DFT results

Co5Pd3 (P-6m2, no. 187) by DFT-PBE → conventional cell volume 101.8 Å³, number of formula units Z 1
MnScTiO5 (Pnma, no. 62) by r2SCAN+U → volume of the unit cell (Z = 4) 389.1 Å³
alpha-V2O5 (Pmmn) by DFT (LDA) (remark: doubtful: it relaxed to a cell whose proportions differ from the given one's by over 8%) → unit-cell volume 162.8 Å³, number of atoms in the cell 14
trigonal Te (P3121) by DFT-PBE → unit cell volume (3 atoms) 105.0 Å³
Sr4Ir3PtSi4 (I-42m, no. 121) by DFT-r2SCAN → conventional cell volume (24 atoms) 592.3 Å³
Pd3PtGe2Si2 (Cm, no. 8) by DFT (LDA) → cell volume V (Z = 4) 478.4 Å³
ordered Cd0.5Zn0.5Se (P3m1, no. 156) by DFT-r2SCAN → cell volume (4 atoms) 102.9 Å³
HfWN2 (P-6m2, no. 187) by DFT-PBE → cell volume V (Z = 1) 44.08 Å³
BaSrHfSnO6 (P42/mmc, no. 131) by MACE-MPA-0 (machine-learned potential) → unit-cell volume 287.5 Å³, number of formula units Z 2
PtPd3SiGe3 (Pm) by MACE-MPA-0 (machine-learned potential) → unit cell volume (Z = 1) 129.0 Å³
Sc2C (P-3m1, no. 164) by DFT-PBEsol → unit cell volume 52.77 Å³, number of formula units Z 1, volume per atom 17.59 Å³
TiMoN (F222, no. 22) by DFT-PBEsol → volume of the conventional unit cell 280.7 Å³, number of formula units Z 8